PET-OMAD-S (machine-learned potential) gives TiNbVN3 (Cm) a unit cell volume (Z = 2) of 114.2 Å³.

LDA gives MgGeSi₂N₄ (I4̄, #82) a unit cell volume of 178.8 Å³ and a number of formula units Z of 2.

r²SCAN gives Sc3TiN4 (Pm-3m) a volume of the conventional unit cell of 86.56 Å³ and a number of formula units Z of 1.

r²SCAN predicts that CdHgSeTe (R3m) has a cell volume V (hexagonal axes) of 386.9 Å³, a number of atoms in the cell of 12 and a volume per atom of 32.24 Å³.

PBE predicts that LiC (Fm3̄m, #225) has a unit cell volume (8 atoms) of 79.07 Å³ and a volume per atom of 9.884 Å³.

PBEsol gives Cs₂PbSnBrCl₅ (I4mm, #107) a unit-cell volume (Z = 2) of 705.7 Å³.

HISS predicts that Nb₂Ti₃Ir (R3̄m, #166) has a cell volume (hexagonal axes, 18 atoms) of 300.6 Å³ and a volume per atom of 16.70 Å³.

r²SCAN predicts that Tl₃PS₄ (thallium tetrathiophosphate) (R3m, #160) has a cell volume (hexagonal axes) of 632.4 Å³, a number of atoms in the cell of 24 and a volume per atom of 26.35 Å³.

PBE gives Pb₂TeSe (P4/mmm, #123) a unit cell volume (4 atoms) of 131.4 Å³ and a volume per atom of 32.86 Å³.

PBEsol predicts that Mg₃MnZn₂O₆ (P3m1, #156) (remark: not the ground state) has a unit cell volume of 144.7 Å³ and a number of atoms in the cell of 12.

r²SCAN+rVV10 predicts that EuCl3·6H2O (P2/c) has a volume of the unit cell (Z = 2) of 484.4 Å³.

SevenNet-0 (machine-learned potential) gives TaNb₃Se₈ (P2/m, #10) a conventional cell volume of 282.2 Å³ and a number of formula units Z of 1.

r²SCAN+U gives CaV₄O₁₀ (P1̄, #2) a volume of the unit cell (30 atoms) of 372.3 Å³.

SCAN predicts that fluorite-type platinum dialuminide (Fm3̄m, #225) has a unit cell volume of 202.1 Å³ and a number of formula units Z of 4.

r²SCAN predicts that UNBr (uranium nitride bromide) (P4/nmm, #129) has a volume of the unit cell (Z = 2) of 131.6 Å³.

r²SCAN predicts that K₃AuHgC₁₆ (P6̄m2, #187) has a cell volume (21 atoms) of 323.0 Å³.

r²SCAN+rVV10 predicts that CsLuSe₂ (P6₃/mmc, #194) has a conventional cell volume of 245.8 Å³ and a number of formula units Z of 2.

PET-MAD-S 1.6 (machine-learned potential) gives Pb2ZrTiO6 (R3m) a unit cell volume (hexagonal axes, 30 atoms) of 405.3 Å³.

r²SCAN predicts that TiRu₄Si₃ (Pmmm, #47) has a volume of the unit cell (8 atoms) of 102.8 Å³.

r²SCAN gives InAl₅P₂As₄ (Cm, #8) a volume of the conventional unit cell of 548.7 Å³, a number of formula units Z of 2 and a volume per atom of 22.86 Å³.

r²SCAN predicts that Ca₃AsBrCl₂ (P4/mmm, #123) has a unit cell volume (7 atoms) of 195.7 Å³.

PBEsol gives TiMoRh₃Co₃ (P4mm, #99) a unit cell volume of 99.62 Å³, a number of atoms in the cell of 8 and a volume per atom of 12.45 Å³.

r²SCAN predicts that Sr3NiO5 (P4/mmm) has a volume of the unit cell (9 atoms) of 123.8 Å³ and a volume per atom of 13.76 Å³.

rev-vdW-DF2 predicts that CuS₂C₂O₆F₆ (P1̄, #2) has a cell volume V (17 atoms) of 214.1 Å³.